the study of doping limits (r2SCAN, against HSE06's band edges) predicts that tetragonal Li2MgZnN2 (#115) has a p-type doping limit relative to the valence band maximum of 0.77 eV and an n-type dopability limit below the conduction-band minimum (CBM) of 1.20 eV.
DFT (r2SCAN) predicts that monoclinic Sc2Pd2Ga3Ge (#8) has a real part ε1 of the complex permittivity for 633 nm light of 2.0 and an ε″(633 nm) of 22.
r2SCAN+U predicts that orthorhombic Fe11InO16 (#63) has a ⟨q_Bader⟩(Fe) of 1.73 e, a ⟨q_Bader⟩(In) of 1.90 e and a ⟨q_Bader⟩(O) of -1.31 e.
DFT (r2SCAN) gives rhombohedral Ti3Nb3Sb2 (#155) an orbital-resolved DOS at EF for Ti 3d (eV⁻¹ per Ti atom) of 1.60, an orbital-resolved DOS at EF for Nb 4d (eV⁻¹ per Nb atom) of 1.12, an orbital-resolved DOS at EF for Sb 5s (eV⁻¹ per Sb atom) of 0.020 and an orbital-resolved DOS at EF for Sb 5p (eV⁻¹ per Sb atom) of 0.15.